AgO8V3 (space group No. 12)
functional: DFT-HSE06
calculated Eg (direct): 1.30 eV
calculated fundamental gap including spin–orbit effects: 1.22 eV

Ba3S9SnU2 (space group No. 164)
functional: DFT-HSE06
calculated Eg (direct): 1.24 eV